Simulation summary

Calculations on calcium monohydride (P4/nmm) with r2SCAN+rVV10 yield a cell volume of 83.28 Å³ and a number of atoms in the cell of 4.
With PET-OMat-S (machine-learned potential), we obtain for PdNi2 (P-3m1) a cell volume of 37.48 Å³ and a number of formula units Z of 1.
With rSCAN, we obtain for magnesium selenate (I-4) a cell volume of 222.2 Å³ and a number of atoms in the cell of 12.
Calculations on Ba3ZrS5 (I4/mcm) with r2SCAN+rVV10 yield a cell volume of 1027 Å³ and a number of formula units Z of 4.
With PBE, we obtain for Ta4Os7Si6 (Im-3m) a cell volume (34 atoms) of 504.9 Å³.
Calculations on ordered Al0.75Ga0.25N (Pm-3m) with r2SCAN yield a cell volume of 69.05 Å³ and a number of atoms in the cell of 8.
Calculations on HfTaSi (Fmmm) with SevenNet-l3i5 (machine-learned potential) yield a cell volume of 417.1 Å³ and a number of formula units Z of 8.
Calculations on ordered CdSe0.4Te0.6 (C2/m) with PET-OMAD-S (machine-learned potential) yield a cell volume of 504.1 Å³ and a number of atoms in the cell of 20.
Calculations on TiNiSi4 (F222) with PBEsol yield a cell volume of 312.3 Å³ and a number of atoms in the cell of 24.
Calculations on tetraiodosilane (I-42m) with r2SCAN+D3(BJ) yield a cell volume of 436.2 Å³ and a number of atoms in the cell of 10.
With HSE06, we obtain for ScAgS2 (P3m1) a cell volume (4 atoms) of 84.04 Å³ and a volume per atom of 21.01 Å³.
With r2SCAN, we obtain for Mg2Pb3S3Se2 (R-3m) a cell volume (hexagonal axes) of 722.2 Å³ and a number of atoms in the cell of 30.
Calculations on YAgGe2S4 (P2/m) with r2SCAN+rVV10+SOC yield a cell volume of 163.4 Å³ and a number of atoms in the cell of 8.
With MACE-MPA-0 (machine-learned potential), we obtain for fluorite CdF2 (Fm-3m) a cell volume (Z = 4) of 165.7 Å³ and a volume per atom of 13.81 Å³.
With PBEsol, we obtain for IrCu3 (Pmm2) a cell volume of 48.82 Å³, a number of formula units Z of 1 and a volume per atom of 12.21 Å³.
Calculations on BPN2F2 (P-421m) with optB86b-vdW yield a cell volume of 115.4 Å³, a number of atoms in the cell of 12 and a volume per atom of 9.620 Å³.
With r2SCAN+rVV10, we obtain for tin(IV) selenide (I-42d) a cell volume (Z = 4) of 365.5 Å³.
Calculations on Cd2ZnSe3 (Imm2) with HSE06 yield a cell volume of 322.9 Å³ and a number of formula units Z of 2.
Calculations on Sc5Au4Tl (R-3m) with r2SCAN yield a cell volume (hexagonal axes, Z = 3) of 602.1 Å³ and a volume per atom of 20.07 Å³.
With HSE06, we obtain for RhNi2Sn (P4/mmm) a cell volume (4 atoms) of 54.66 Å³ and a volume per atom of 13.67 Å³.
Calculations on KAg2P3 (C2/c) with r2SCAN+rVV10 yield a cell volume of 506.4 Å³ and a number of atoms in the cell of 24.
With r2SCAN, we obtain for CaCoNi2Ga4 (R-3m) a cell volume (hexagonal axes, Z = 3) of 374.3 Å³.
With SevenNet-l3i5 (machine-learned potential), we obtain for Ba2ZrMoO6 (Fm-3m) a cell volume (Z = 4) of 591.8 Å³ and a volume per atom of 14.80 Å³.
With rVV10, we obtain for ordered TaReS1.5Te2.5 (P3m1) a cell volume (12 atoms) of 288.8 Å³ and a volume per atom of 24.07 Å³.
With r2SCAN, we obtain for Hg2SSe (P3m1) a cell volume of 111.7 Å³ and a number of formula units Z of 1.
Calculations on ordered Hf0.5Zr0.5Co (Fm-3m) with PBEsol yield a cell volume of 243.7 Å³, a number of atoms in the cell of 16 and a volume per atom of 15.23 Å³.
Calculations on NbMo (Cmmm) with r2SCAN-L yield a cell volume of 67.33 Å³ and a number of formula units Z of 2.
With r2SCAN, we obtain for Sr2AgO2F2 (I4/mmm) a cell volume (14 atoms) of 216.9 Å³.
With SevenNet-l3i5 (machine-learned potential), we obtain for La2NiHfO6 (P4/mmm) a cell volume of 131.4 Å³, a number of formula units Z of 1 and a volume per atom of 13.14 Å³.
Calculations on AlB2 (P6/mmm) with PBEsol yield a cell volume (Z = 1) of 25.43 Å³.
With SCAN, we obtain for Pb2HfRuO6 (Fm-3m) (remark: doubtful: the run may have ended in a false, metastable or unconverged electronic or spin state) a cell volume (40 atoms) of 514.9 Å³.
With MACE-MPA-0 (machine-learned potential), we obtain for SrNiTeO6 (P312) a cell volume (9 atoms) of 122.8 Å³ and a volume per atom of 13.65 Å³.